Computed values

## Pd3CuZn in Cmcm, no. 63
MACE-MPA-0 (machine-learned potential) results
unit cell volume: 287.8 Å³
number of atoms in the cell: 20

## Ra2AuP in R-3m, no. 166
r²SCAN results
unit cell volume (hexagonal axes): 476.3 Å³
number of atoms in the cell: 12

## LuS2 in C2/m, no. 12
vdW-DF3-opt2 results
unit cell volume: 275.2 Å³
number of atoms in the cell: 12
volume per atom: 22.93 Å³

## β-WSi2
PET-OMat-S (machine-learned potential) results
unit cell volume: 122.6 Å³
number of formula units Z: 3

## Na3Cd14RhTe16 in C2, no. 5
r2SCAN+rVV10 results
unit cell volume (68 atoms): 2262 Å³

## Cu2RhO2F in P-3m1, no. 164
r²SCAN results
unit cell volume: 69.36 Å³
number of formula units Z: 1
volume per atom: 11.56 Å³

## Hf2ZrO6 in Immm, no. 71
MACE-MPA-0 (machine-learned potential) results
unit cell volume: 199.2 Å³
number of atoms in the cell: 18

## SrCaMgIn7 in Pmm2, no. 25
r²SCAN results
unit cell volume: 279.7 Å³
number of formula units Z: 1

## SnSi4C5 in Imm2, no. 44
PET-OMat-S (machine-learned potential) results
unit cell volume: 229.9 Å³
number of atoms in the cell: 20

## Zr3Sc3Ru2Pt4 in I4/mmm, no. 139
r2SCAN+D3(BJ)+SOC results
unit cell volume (24 atoms): 418.9 Å³

## HfTa2SiC4 in P3m1, no. 156
r²SCAN results
unit cell volume: 108.8 Å³
number of formula units Z: 1

## Ca3SbN in P6_3/mmc, no. 194
r²SCAN results
unit cell volume (Z = 2): 241.1 Å³
volume per atom: 24.11 Å³